Simulation summary

barium manganese iron arsenide BaMnFeAs2 in No. 119 | r²SCAN | energy above hull: 40 meV/atom | cohesive energy: 3.93 eV/atom | density: 5.91 g/cm³
cesium thallium telluride CsTlTe2 in No. 140 | r²SCAN+rVV10 | energy above hull: 11 meV/atom | cohesive energy: 2.73 eV/atom | density: 6.24 g/cm³ | formation energy with spin-orbit coupling: -0.697 eV/atom
Fe7Sb10O18Cl8 in No. 2 | r²SCAN+U+rVV10 | energy above hull: 0.0 meV/atom | density: 4.77 g/cm³ | formation energy with spin-orbit coupling: -1.442 eV/atom
Y3Ga5SiO14 in No. 143 | r²SCAN | energy above hull: 56 meV/atom | cohesive energy: 5.88 eV/atom | density: 5.27 g/cm³
Rb2HgZn2Br6 in P-1 | r²SCAN+rVV10 | energy above hull: 55 meV/atom | cohesive energy: 2.59 eV/atom | density: 4.34 g/cm³ | formation energy with spin-orbit coupling: -1.245 eV/atom
Gd2OSe2 in No. 62 | r²SCAN | energy above hull: 0.0 meV/atom | cohesive energy: 5.93 eV/atom | density: 7.14 g/cm³
CsLaNb2O7 in P4/mmm | r²SCAN | energy above hull: 10 meV/atom | cohesive energy: 6.50 eV/atom | density: 5.47 g/cm³
antiferroelectric orthorhombic PbHfO3 | r²SCAN | energy above hull: 19 meV/atom | cohesive energy: 6.30 eV/atom | density: 10.22 g/cm³ | formation energy with spin-orbit coupling: -2.695 eV/atom
thallium chromium selenide Tl3CrSe3 in No. 11 | r²SCAN+rVV10 | energy above hull: 18 meV/atom | cohesive energy: 3.28 eV/atom | density: 8.07 g/cm³ | formation energy with spin-orbit coupling: -0.530 eV/atom
KCd2AtO6 in No. 146 | r²SCAN | energy above hull: 94 meV/atom | density: 6.25 g/cm³ | formation energy with spin-orbit coupling: -0.826 eV/atom
magnesium cadmium indium selenide MgCdIn4Se8 in No. 160 | r²SCAN+rVV10 | energy above hull: 13 meV/atom | cohesive energy: 3.33 eV/atom | density: 5.62 g/cm³
Sr2EuSbBr3 in No. 123 | r²SCAN+rVV10 | energy above hull: 42 meV/atom | cohesive energy: 3.92 eV/atom | density: 4.46 g/cm³ | formation energy with spin-orbit coupling: -1.983 eV/atom